C2CuN3 (Cmcm, No. 63)
functional: HSE06+BSE
binding energy of the lowest direct exciton: 0.512 eV
energy of the lowest bright exciton: 3.095 eV
refractive index at 589 nm with excitons: 2.435

BiCsK2O4 (I-42m, No. 121), at 5 gigapascals
functional: HSE06+BSE
binding energy of the lowest direct exciton: 1.915 eV
energy of the lowest bright exciton: 2.107 eV

C3FLaLiO9Y (P3m1, No. 156)
functional: HSE06+BSE
remark: doubtful
binding energy of the lowest direct exciton: 1.590 eV
refractive index at 589 nm with excitons: 1.790

ScAsO3 (R3m)
functional: HSE06+BSE
binding energy of the lowest direct exciton: 0.725 eV
energy of the lowest bright exciton: 5.036 eV
refractive index at 589 nm with excitons: 2.064

C2HgN2S2 (Cmce, No. 64)
functional: G0W0+BSE
binding energy of the lowest direct exciton: 0.463 eV
refractive index at 589 nm with excitons: 2.295

Ge2HfO7Sn (C2, No. 5)
functional: HSE06+BSE
binding energy of the lowest direct exciton: 0.488 eV
energy of the lowest bright exciton: 3.652 eV
refractive index at 589 nm with excitons: 2.256

thiourea (CH4N2S) (Pnma, No. 62)
functional: HSE06+BSE
binding energy of the lowest direct exciton: 1.683 eV
energy of the lowest bright exciton: 3.634 eV
refractive index at 589 nm with excitons: 1.960

CLiN (Pnma, No. 62), +3.6% shear, axes [001] and [010]
functional: HSE06+BSE
binding energy of the lowest direct exciton: 3.434 eV
energy of the lowest bright exciton: 3.965 eV
refractive index at 589 nm with excitons: 1.516

CrLu2O6 (I-42m, No. 121), +4.5% shear, axes [110] and [001]
functional: HSE06+BSE
remark: doubtful
binding energy of the lowest direct exciton: 1.666 eV
energy of the lowest bright exciton: 3.254 eV

bromellite (BeO)
functional: HSE06+BSE
binding energy of the lowest direct exciton: 0.661 eV
energy of the lowest bright exciton: 8.872 eV
refractive index at 589 nm with excitons: 1.792
measured: exciton binding energy 175 meV (wurtzite), refractive index 1.724 (at 589 nm)

KNaO6Ta2 (Fm-3m, No. 225), -4.5% biaxial strain parallel to (001), zero out-of-plane strain
functional: HSE06+BSE
binding energy of the lowest direct exciton: 0.457 eV
refractive index at 589 nm with excitons: 2.266

Ca2O8SnTi2 (C2/m, No. 12), -3% uniaxial strain parallel to [001]
functional: HSE06+BSE
binding energy of the lowest direct exciton: 1.130 eV
energy of the lowest bright exciton: 3.929 eV
refractive index at 589 nm with excitons: 2.127

Y2CN2O2 (P-3m1), -1.5% biaxial strain in the (0001) plane
functional: HSE06+BSE
binding energy of the lowest direct exciton: 0.707 eV
refractive index at 589 nm with excitons: 2.055

NaLiAl2O4 (R-3m), 1 + 1 superlattice
functional: G0W0+BSE
binding energy of the lowest direct exciton: 0.879 eV
energy of the lowest bright exciton: 7.746 eV
refractive index at 589 nm with excitons: 1.746

CaH2Te2 (P-3m1, No. 164)
functional: HSE06+BSE
binding energy of the lowest direct exciton: 0.511 eV
refractive index at 589 nm with excitons: 2.430

F6SbTl (C2/m, No. 12), +1% biaxial strain parallel to (001), zero out-of-plane strain
functional: HSE06+BSE
binding energy of the lowest direct exciton: 2.518 eV
energy of the lowest bright exciton: 3.529 eV
refractive index at 589 nm with excitons: 1.710

Na2ZrSeO6 (R-3)
functional: HSE06+BSE
binding energy of the lowest direct exciton: 0.528 eV
refractive index at 589 nm with excitons: 2.035

MgO4S (Cmcm, No. 63), at 2.5 gigapascals
functional: HSE06+BSE
binding energy of the lowest direct exciton: 1.224 eV
refractive index at 589 nm with excitons: 1.667
measured: MgO4S (orthorhombic, Cmcm) at ambient pressure: refractive index 1.56 (at 589 nm, single value)

ilmenite LiNbO3, -2% equibiaxial strain in (11-20)
functional: HSE06+BSE
binding energy of the lowest direct exciton: 0.908 eV
energy of the lowest bright exciton: 4.613 eV
refractive index at 589 nm with excitons: 2.216
measured: unstrained LiNbO3 (R3c): refractive index 2.2 (average index)

FLuO (R-3m, No. 166), with the lattice vectors of TbOF
functional: HSE06+BSE
remark: doubtful
binding energy of the lowest direct exciton: 0.740 eV
refractive index at 589 nm with excitons: 1.885

O2S (Aea2, No. 41), at 1.5 gigapascals
functional: HSE06+BSE
binding energy of the lowest direct exciton: 3.527 eV
energy of the lowest bright exciton: 3.733 eV

PbF2 (P42/mnm)
functional: HSE06+BSE
binding energy of the lowest direct exciton: 0.715 eV
energy of the lowest bright exciton: 4.354 eV
refractive index at 589 nm with excitons: 1.994
measured: PbF2 (phase not stated): refractive index 1.75 (single crystal, at 1000 nm)

F7KSc2 (Cmmm, No. 65)
functional: HSE06+BSE
binding energy of the lowest direct exciton: 2.258 eV
energy of the lowest bright exciton: 6.705 eV
refractive index at 589 nm with excitons: 1.610

Be2F5K (C2, No. 5), -1% uniaxial strain parallel to [001]
functional: HSE06+BSE
binding energy of the lowest direct exciton: 2.076 eV
energy of the lowest bright exciton: 7.431 eV
refractive index at 589 nm with excitons: 1.380